DFT results

Cs4In2S5 (P-1) / r²SCAN+rVV10 / unit-cell volume 754.2 Å³ / number of formula units Z 2 / volume per atom 34.28 Å³
monoclinic AsGaInN (Pm) / SevenNet-l3i5 (machine-learned potential) / cell volume V (8 atoms) 155.5 Å³
orthorhombic NbO4Sn (Cmmm) / PBEsol / unit cell volume 145.4 Å³ / number of formula units Z 2
Ga5AlP6 (Cm) / PBEsol / unit cell volume 494.5 Å³ / number of formula units Z 2 / volume per atom 20.60 Å³